First-principles data

crystal & method & barrier height for holes going from the film to the substrate [eV] & barrier height for electrons going from the substrate to the film [eV] \\
\hline
Ca$_{4}$Al$_{6}$O$_{13}$(100)/TiO$_{2}$(100) [P4$_{2}$/mnm] heterojunction & r2SCAN+rVV10 with HSE06 band edges & 0.687 & 2.91 \\
F-43m GaP(110) on Cmc21 Bi2SiO5(110) & r2SCAN+rVV10 with HSE06 band edges & 2.09 & 0.564 \\